When non-crystalline SiLaHfOx (Si:La:Hf = 50:30:20) is calculated with r2SCAN+rVV10 (remark: a learned potential made the glass; this method failed its lab check; its conductivities tend to be low), the Allen-Feldman thermal conductivity (600 K) is 0.714 W/(m K). We ran r2SCAN+rVV10 on amorphous Ti50Zr36Si14 oxide (remark: a learned potential made the glass; this method failed its lab check; its conductivities tend to be low) and found that its Allen-Feldman thermal conductivity (100 K) is 0.473 W/(m K), its Allen-Feldman thermal conductivity (150 K) is 0.686 W/(m K), its Allen-Feldman thermal conductivity (200 K) is 0.842 W/(m K), its Allen-Feldman thermal conductivity (250 K) is 0.955 W/(m K), its Allen-Feldman thermal conductivity (400 K) is 1.14 W/(m K) and its Allen-Feldman thermal conductivity (500 K) is 1.20 W/(m K). When non-crystalline Sn–Si–Te (15 at.% Sn, 46 at.% Si and 39 at.% Te) is calculated with r2SCAN+rVV10 (remark: a learned potential made the glass; this method failed its lab check; its conductivities tend to be low), the Allen-Feldman thermal conductivity (600 K) is 0.164 W/(m K). We ran r2SCAN+rVV10 on non-crystalline Al-Si-O-N (cation ratio Al:Si = 50:50, N/(N+O) = 0.07) (remark: a learned potential made the glass; this method failed its lab check; its conductivities tend to be low) and found that its Allen-Feldman thermal conductivity (100 K) is 0.484 W/(m K), its Allen-Feldman thermal conductivity (150 K) is 0.719 W/(m K), its Allen-Feldman thermal conductivity (200 K) is 0.891 W/(m K), its Allen-Feldman thermal conductivity (250 K) is 1.02 W/(m K), its Allen-Feldman thermal conductivity (400 K) is 1.24 W/(m K) and its Allen-Feldman thermal conductivity (500 K) is 1.31 W/(m K). When non-crystalline Hf-Al-Si-O-N (cation ratio Hf:Al:Si = 68:17:15, N/(N+O) = 0.5) is calculated with r2SCAN+rVV10 (remark: a learned potential made the glass; this method failed its lab check; its conductivities tend to be low), the Allen-Feldman thermal conductivity (100 K) is 0.340 W/(m K), the Allen-Feldman thermal conductivity (150 K) is 0.471 W/(m K), the Allen-Feldman thermal conductivity (200 K) is 0.578 W/(m K), the Allen-Feldman thermal conductivity (250 K) is 0.661 W/(m K), the Allen-Feldman thermal conductivity (400 K) is 0.805 W/(m K) and the Allen-Feldman thermal conductivity (500 K) is 0.853 W/(m K). We ran r2SCAN+rVV10 on amorphous Ge18S58Se24 (remark: a learned potential made the glass; this method failed its lab check; its conductivities tend to be low) and found that its Allen-Feldman thermal conductivity (100 K) is 0.125 W/(m K), its Allen-Feldman thermal conductivity (150 K) is 0.135 W/(m K), its Allen-Feldman thermal conductivity (200 K) is 0.139 W/(m K), its Allen-Feldman thermal conductivity (250 K) is 0.142 W/(m K), its Allen-Feldman thermal conductivity (400 K) is 0.145 W/(m K) and its Allen-Feldman thermal conductivity (500 K) is 0.146 W/(m K). We ran r2SCAN+rVV10 on non-crystalline TaHfZrAlOx (Ta:Hf:Zr:Al = 41:27:27:5) (remark: a learned potential made the glass; this method failed its lab check; its conductivities tend to be low) and found that its Allen-Feldman thermal conductivity (600 K) is 0.990 W/(m K). We ran r2SCAN+rVV10 on non-crystalline hafnium titanium oxide (Ti/(Hf+Ti) = 0.41) (remark: a learned potential made the glass; this method failed its lab check; its conductivities tend to be low) and found that its Allen-Feldman thermal conductivity (600 K) is 1.07 W/(m K). When non-crystalline Ge–Sb–Te (7 at.% Ge, 35 at.% Sb and 58 at.% Te) is calculated with r2SCAN+rVV10 (remark: a learned potential made the glass; this method failed its lab check; its conductivities tend to be low), the Allen-Feldman thermal conductivity (100 K) is 0.148 W/(m K), the Allen-Feldman thermal conductivity (150 K) is 0.155 W/(m K), the Allen-Feldman thermal conductivity (200 K) is 0.157 W/(m K), the Allen-Feldman thermal conductivity (250 K) is 0.158 W/(m K), the Allen-Feldman thermal conductivity (400 K) is 0.160 W/(m K) and the Allen-Feldman thermal conductivity (500 K) is 0.160 W/(m K). When non-crystalline ZnInSiOx (Zn:In:Si = 66:29:5) is calculated with r2SCAN+rVV10 (remark: a learned potential made the glass; this method failed its lab check; its conductivities tend to be low), the Allen-Feldman thermal conductivity (100 K) is 0.441 W/(m K), the Allen-Feldman thermal conductivity (150 K) is 0.561 W/(m K), the Allen-Feldman thermal conductivity (200 K) is 0.641 W/(m K), the Allen-Feldman thermal conductivity (250 K) is 0.694 W/(m K), the Allen-Feldman thermal conductivity (400 K) is 0.773 W/(m K) and the Allen-Feldman thermal conductivity (500 K) is 0.796 W/(m K). We ran r2SCAN+rVV10 on amorphous C58H37Si5 at 2.459 g/cm³ (remark: a learned potential made the glass; the glass is under strong stress; this method failed its lab check; its conductivities tend to be low) and found that its Allen-Feldman thermal conductivity (600 K) is 1.84 W/(m K). We ran r2SCAN+rVV10 on non-crystalline As–Te–Se (26 at.% As, 40 at.% Te and 34 at.% Se) (remark: a learned potential made the glass; this method failed its lab check; its conductivities tend to be low) and found that its Allen-Feldman thermal conductivity (100 K) is 0.127 W/(m K), its Allen-Feldman thermal conductivity (150 K) is 0.131 W/(m K), its Allen-Feldman thermal conductivity (200 K) is 0.133 W/(m K), its Allen-Feldman thermal conductivity (250 K) is 0.134 W/(m K), its Allen-Feldman thermal conductivity (400 K) is 0.135 W/(m K) and its Allen-Feldman thermal conductivity (500 K) is 0.136 W/(m K). When non-crystalline InSiWOx (In:Si:W = 52:28:20) is calculated with r2SCAN+rVV10 (remark: a learned potential made the glass; this method failed its lab check; its conductivities tend to be low), the Allen-Feldman thermal conductivity (600 K) is 0.652 W/(m K). We ran r2SCAN+rVV10 on non-crystalline Ge–Te (37 at.% Ge and 63 at.% Te) (remark: a learned potential made the glass; this method failed its lab check; its conductivities tend to be low) and found that its Allen-Feldman thermal conductivity (100 K) is 0.133 W/(m K), its Allen-Feldman thermal conductivity (150 K) is 0.138 W/(m K), its Allen-Feldman thermal conductivity (200 K) is 0.139 W/(m K), its Allen-Feldman thermal conductivity (250 K) is 0.140 W/(m K), its Allen-Feldman thermal conductivity (400 K) is 0.141 W/(m K) and its Allen-Feldman thermal conductivity (500 K) is 0.142 W/(m K). We ran r2SCAN+rVV10 on non-crystalline tin zirconium oxide (Sn₀.₇₇Zr₀.₂₃O₂) (remark: a learned potential made the glass; this method failed its lab check; its conductivities tend to be low) and found that its Allen-Feldman thermal conductivity (600 K) is 1.00 W/(m K). We ran r2SCAN+rVV10 on non-crystalline InSiOx (In:Si = 92:8) (remark: a learned potential made the glass; this method failed its lab check; its conductivities tend to be low) and found that its Allen-Feldman thermal conductivity (600 K) is 0.823 W/(m K). We ran r2SCAN+rVV10 on non-crystalline AlZrNbOx (Al:Zr:Nb = 61:32:7) (remark: a learned potential made the glass; this method failed its lab check; its conductivities tend to be low) and found that its Allen-Feldman thermal conductivity (100 K) is 0.472 W/(m K), its Allen-Feldman thermal conductivity (150 K) is 0.713 W/(m K), its Allen-Feldman thermal conductivity (200 K) is 0.898 W/(m K), its Allen-Feldman thermal conductivity (250 K) is 1.04 W/(m K), its Allen-Feldman thermal conductivity (400 K) is 1.27 W/(m K) and its Allen-Feldman thermal conductivity (500 K) is 1.34 W/(m K). We ran r2SCAN+rVV10 on non-crystalline Ag–Ge–Te–Se (18 at.% Ag, 27 at.% Ge, 30 at.% Te and 25 at.% Se) (remark: a learned potential made the glass; this method failed its lab check; its conductivities tend to be low) and found that its Allen-Feldman thermal conductivity (600 K) is 0.172 W/(m K). When amorphous Zn28Ga27In23Sn22 oxide is calculated with r2SCAN+rVV10 (remark: a learned potential made the glass; this method failed its lab check; its conductivities tend to be low), the Allen-Feldman thermal conductivity (100 K) is 0.448 W/(m K), the Allen-Feldman thermal conductivity (150 K) is 0.588 W/(m K), the Allen-Feldman thermal conductivity (200 K) is 0.682 W/(m K), the Allen-Feldman thermal conductivity (250 K) is 0.747 W/(m K), the Allen-Feldman thermal conductivity (400 K) is 0.848 W/(m K) and the Allen-Feldman thermal conductivity (500 K) is 0.878 W/(m K). We ran r2SCAN+rVV10 on non-crystalline AlHfSiOx (Al:Hf:Si = 46:32:22) (remark: a learned potential made the glass; this method failed its lab check; its conductivities tend to be low) and found that its Allen-Feldman thermal conductivity (600 K) is 1.01 W/(m K). When non-crystalline ZnAlGaOx (Zn:Al:Ga = 40:31:29) is calculated with r2SCAN+rVV10 (remark: a learned potential made the glass; this method failed its lab check; its conductivities tend to be low), the Allen-Feldman thermal conductivity (600 K) is 0.938 W/(m K). We ran r2SCAN+rVV10 on non-crystalline Ge–Te–Se (13 at.% Ge, 36 at.% Te and 51 at.% Se) (remark: a learned potential made the glass; this method failed its lab check; its conductivities tend to be low) and found that its Allen-Feldman thermal conductivity (600 K) is 0.125 W/(m K). When non-crystalline TiAlLaOx (Ti:Al:La = 63:24:13) is calculated with r2SCAN+rVV10 (remark: a learned potential made the glass; this method failed its lab check; its conductivities tend to be low), the Allen-Feldman thermal conductivity (600 K) is 1.33 W/(m K). When non-crystalline ZnGaInWOx (Zn:Ga:In:W = 46:23:17:14) is calculated with r2SCAN+rVV10 (remark: a learned potential made the glass; this method failed its lab check; its conductivities tend to be low), the Allen-Feldman thermal conductivity (600 K) is 0.764 W/(m K).